Dy₃NdK₄Te₈ [R3̄m], point defect V_Dy×, Dy-rich regime by r²SCAN+rVV10 -> formation energy before relaxation 7.71 eV
chalcopyrite CaGeN₂, point defect V_N×, N-rich regime by DFT-r2SCAN -> formation energy before relaxation 3.38 eV, ΔM_net 1 μ_B
alpha-WSnO₄, point defect V_O×, in the oxygen-rich limit, 8e position at fractional coordinates 0.1, 0.1, 0.9 by DFT-r2SCAN -> formation energy before relaxation 5.34 eV
Co₂Y₃Ge₃ [Cmcm], point defect V_Co×, Co-rich regime by DFT-r2SCAN -> formation energy before relaxation 1.04 eV, ΔM_net 1.1 μ_B
Mo₃WSe₈ [P6̄m2], point defect V_Se×, 2h site at (1/3, 2/3, 0.44), Se-rich conditions by r²SCAN+rVV10 -> formation energy before relaxation 3.26 eV, ΔM_net 0.0 μ_B
In₄Sb₃As [P4̄3m], point defect V_As×, As-rich regime by r²SCAN+rVV10 -> formation energy before relaxation 3.28 eV
MnP-type ZrTe, point defect V_Zr×, Zr-rich regime by DFT-r2SCAN -> formation energy before relaxation 1.46 eV
Ga₇InAs₈ [F4̄3m], point defect V_As×, in the arsenic-rich limit, 16e position at fractional coordinates 0.13, 0.13, 0.13 by DFT-r2SCAN -> formation energy before relaxation 3.62 eV, ΔM_net 0.9 μ_B
L21 FeCo₂Ge, point defect V_Ge×, Ge-rich regime by DFT-r2SCAN (remark: ends as Co on Ge's site beside a vacancy of Co) -> formation energy before relaxation 2.50 eV, ΔM_net -2 μ_B
PtSe [P4₂/mmc], point defect V_Se×, Se-rich regime by DFT-r2SCAN (remark: ends as Pt on Se's site beside a vacancy of Pt) -> formation energy before relaxation 4.10 eV
Mn₃Ba₂Sb₂O₂ [I4/mmm], point defect V_Sb×, Sb-rich regime by DFT-r2SCAN -> formation energy before relaxation 3.53 eV, ΔM_net 0.4 μ_B
Ni₂La₃B₂N₃ [I4/mmm], point defect V_N×, 2b site (0, 0, 0.5), under N-rich conditions by DFT-r2SCAN -> formation energy before relaxation 3.43 eV
Zr₂Sc₂N₃ [C2/m], point defect V_Zr×, Zr-rich regime by DFT-r2SCAN -> formation energy before relaxation 4.13 eV, ΔM_net 0.0 μ_B
TaSnS₂ [P6₃/mmc], point defect V_S×, S-rich regime by DFT-r2SCAN -> formation energy before relaxation 4.13 eV, ΔM_net 0.0 μ_B
InAl2N3 [Cmc21], neutral Al vacancy, Al-rich by DFT-r2SCAN -> formation energy before relaxation 10.40 eV, ΔM_net 3 μ_B
tellurohauchecornite (Ni₉BiTeS₈), point defect V_Te×, Te-rich regime by DFT-r2SCAN -> formation energy before relaxation 1.32 eV, ΔM_net 0.0 μ_B
Tb₄N₂Se₃ [C2/m], point defect V_Tb×, Wyckoff position 4i (0.44, 0, 0.15), Tb-rich limit by DFT-r2SCAN -> formation energy before relaxation 9.15 eV
Sc₂O [I4₁/amd], point defect V_O×, O-rich regime by DFT-r2SCAN -> formation energy before relaxation 6.90 eV, ΔM_net 0.0 μ_B
NaSbF₄ [P2₁/c], point defect V_F×, in the fluorine-rich limit, 4e position at fractional coordinates 0.26, 0.6, 0.16 by r²SCAN+rVV10 -> formation energy before relaxation 5.19 eV, ΔM_net 1 μ_B
stannite-type ZnCu₂GeS₄, point defect V_Ge×, Ge-rich regime by DFT-r2SCAN -> formation energy before relaxation 3.93 eV
C₂H₅KN₃O₄PS [P1̄], point defect V_S×, S-rich regime by r²SCAN+rVV10 -> formation energy before relaxation 1.90 eV, ΔM_net 0.0 μ_B
BaCu2O2 [I41/amd], neutral Ba vacancy, Ba-rich by DFT-r2SCAN -> formation energy before relaxation 6.58 eV, ΔM_net 2 μ_B
Zr₅N₆ [C2/m], point defect V_N×, 8j site at (0.24, 0.17, 0.24), N-rich conditions by DFT-r2SCAN -> formation energy before relaxation 4.19 eV, ΔM_net 0.0 μ_B
LaRhSi2 [Cmcm], neutral Rh vacancy, Rh-rich by DFT-r2SCAN (remark: ends as Si on Rh's site beside a vacancy of Si) -> formation energy before relaxation 3.02 eV, ΔM_net 0.0 μ_B
AgInTeSe [I212121], neutral In vacancy, In-rich by r²SCAN+rVV10 -> formation energy before relaxation 3.99 eV
GeAs₂Te₄ [R3̄m], point defect V_Ge×, Ge-rich regime by r²SCAN+rVV10 -> formation energy before relaxation 0.24 eV, ΔM_net 0.0 μ_B